1. orthorhombic Cr2La2O9RaTi (Cmmm): DFT-HSE06 calculated smallest direct band-gap energy Eg,dir 3.45 eV, calculated E_gap with SO coupling 3.45 eV
2. tetragonal sodium strontium fluoride (Na3Sr2F7) (I4/mmm): DFT-HSE06 calculated smallest direct band-gap energy Eg,dir 6.06 eV, calculated E_gap with SO coupling 6.01 eV
3. cubic zirconium tin oxide (Zr3SnO8) (P-43m): DFT-HSE06 calculated smallest direct band-gap energy Eg,dir 5.83 eV, calculated E_gap with SO coupling 5.77 eV
4. orthorhombic lithium uranium tin sulfide (LiUSn2S5) (Cmc21): DFT-HSE06 calculated smallest direct band-gap energy Eg,dir 0.89 eV
5. trigonal cesium silver tin chloride (CsAgSnCl6) (P312): DFT-HSE06 calculated smallest direct band-gap energy Eg,dir 3.30 eV, calculated E_gap with SO coupling 3.27 eV, calculated smallest same-k valence-to-conduction gap with SOC 3.27 eV
6. rhombohedral magnesium iron iridium oxide (Mg2FeIrO6) (R3): DFT-HSE06 calculated smallest direct band-gap energy Eg,dir 1.38 eV
7. cubic GaLaO3: DFT-r2SCAN calculated smallest direct band-gap energy Eg,dir 4.13 eV; vs expt.: GaLaO3 (orthorhombic perovskite, Pnma): band gap = 4.4 eV
8. Hf2TiO6 (I41/a): DFT-HSE06 calculated smallest direct band-gap energy Eg,dir 5.13 eV